Simulation summary

At the r²SCAN level, Sr3Au2 [R-3] shows a unit-cell volume (hexagonal axes) of 1497 Å³, a number of formula units Z of 9 and a volume per atom of 33.27 Å³.